Task: estimate the rVV10 result for tetragonal Fe2OSe [P4/mmm] (remark: not the ground state).
Answer: total magnetic moment per formula unit 5.93 μB